Computed values

G₀W₀@r2SCAN, with r2SCAN's spin-orbit correction predicts that Cs8Pb7ZnO12 in R3, rhombohedral (light: 450, lifetime: 1, gap: G0W0, bands: semilocal) has a computed cell absorber E_g of 2.86 eV.

MACE-MPA-0 (machine-learned potential) predicts that PtRhCo8 in P4/m (1 + 1 superlattice) has an atomic volume of 11.9 Å^3/atom.

r2SCAN+SOC gives n-type carriers in NaCl-type dysprosium antimonide (remark: The undoped crystal's own electrons and holes change the coefficient by 10 μV/K or more up to 10²⁰ per cm³ at 300 K, up to 10²¹ at 600 K and up to 10²¹ at 900 K, and the second set's often at heavier doping and lower temperature too. Those values hang on the overlap, and on giving electrons and holes the same relaxation time. r2SCAN can close a real gap. In the DFT code and without spin-orbit coupling, HSE06 gives these bands no gap) a maximum power factor divided by relaxation time at 300 K of 1.4 ×10¹⁰ W/(m K² s), a maximum power factor divided by relaxation time at 600 K of 5.4 ×10¹⁰ W/(m K² s) and a maximum power factor divided by relaxation time at 900 K of 12 ×10¹⁰ W/(m K² s).

r2SCAN+rVV10 predicts that NaLiTe in Pnma, orthorhombic (at 300 K) has a median mean free path of heat carriers of 18 nm, a v_median of heat-carrying phonons of 1.9 km/s and a median relaxation time τ of the heat carriers of 11 ps.

r2SCAN+rVV10 gives alpha-arsenic tritelluride in C2/m, monoclinic an E_form of -0.01 eV atom⁻¹. In experiments on it, the formation enthalpy is -37.656 kJ/mol (298.15 K).

r2SCAN+rVV10 predicts that a NaCrSe2(11-20) slab in R3m, rhombohedral (7.4 Å film) has a computed energy gap of 0.45 eV.

r²SCAN gives TlRu(PO4)2 in R-3, rhombohedral an energy above the ground-state hull of 26 meV per atom, a cohesive energy E_c of 4.96 eV atom⁻¹, a ρ_calc of 4.82 g/cm^3 and an energy of formation including the spin-orbit interaction of -1.783 eV atom⁻¹.

r2SCAN+D3(BJ) predicts that C4H12F2CuN20 in P4nc, tetragonal has a total magnetic moment per atom of 0.03 Bohr magnetons per atom.